Simulation summary

ordered Sr0.5Ca0.5N2 (space group P4/mmm, no. 123)
functional: DFT (r2SCAN)
cell volume V: 85.50 Å³
number of atoms in the cell: 6
volume per atom: 14.25 Å³